Crystal  Symmetry  Functional  Atomic volume [A^3/atom]
TlSnS2  Fd-3m  r²SCAN  24.9